Simulation summary

- CaRhPtGa₂ (space group I4̄m2): r²SCAN Fermi-level DOS including spin-orbit effects 0.38 per eV per atom
- ZnWN₂ (space group P6₃mc): r²SCAN Fermi-level DOS including spin-orbit effects 0.014 per eV per atom, E_coh (SOC) 5.08 eV per atom